Simulation summary

Mn6AlSi (P4/mmm) was studied in r2SCAN, where its real permittivity ε′ at 633 nm equals 1.2 and its imaginary dielectric function ε_2(633 nm) equals 22. Within r2SCAN, LaMg3Cu8 (R3m) is found to have a real permittivity ε′ at 633 nm of -12 and an imaginary dielectric function ε_2(633 nm) of 13. Within r2SCAN, Sr2Pt3Sn4Ge (P-4m2) is found to have a real permittivity ε′ at 633 nm of -6.5 and an imaginary dielectric function ε_2(633 nm) of 15. Within r2SCAN, Pd6Cu5Au (Cmmm) is found to have a real permittivity ε′ at 633 nm of -8.6 and an imaginary dielectric function ε_2(633 nm) of 19. Ca3Pt9GeB2 (P-3m1) was studied in r2SCAN, where its real permittivity ε′ at 633 nm equals 0.88 and its imaginary dielectric function ε_2(633 nm) equals 27. Within r2SCAN, BaHf2CuP4 (Cmcm) is found to have a real permittivity ε′ at 633 nm of 9.0 and an imaginary dielectric function ε_2(633 nm) of 16. Y5Ni2Te (I4/mcm) was studied in r2SCAN, where its real permittivity ε′ at 633 nm equals -0.25 and its imaginary dielectric function ε_2(633 nm) equals 14. Fe3Co2 (P4/mmm) was studied in r2SCAN, where its real permittivity ε′ at 633 nm equals -0.36 and its imaginary dielectric function ε_2(633 nm) equals 19. Within r2SCAN, Ag5(SeO4)F2 (Amm2) is found to have a real permittivity ε′ at 633 nm of 1.5 and an imaginary dielectric function ε_2(633 nm) of 0.78. Within r2SCAN, YScSeS (R3m) is found to have a real permittivity ε′ at 633 nm of -7.4 and an imaginary dielectric function ε_2(633 nm) of 12. Ti2Ta2Zn (Fmmm) was studied in r2SCAN, where its real permittivity ε′ at 633 nm equals -1.8 and its imaginary dielectric function ε_2(633 nm) equals 14. Within r2SCAN, BaZn2AlSi (Imm2) is found to have a real permittivity ε′ at 633 nm of 11 and an imaginary dielectric function ε_2(633 nm) of 21.